Calculated properties

compound & space group & system & method & result \\
\hline
chalcopyrite MgSnP2 & - & uniaxially strained by +3.6% along [110], zero transverse strain & DD-RSH-CAM & calculated smallest direct gap 1.877 eV \\
LuWO4 & No. 13 & at a pressure of 20 GPa & BEEF-vdW & calculated band gap 0.00 eV \\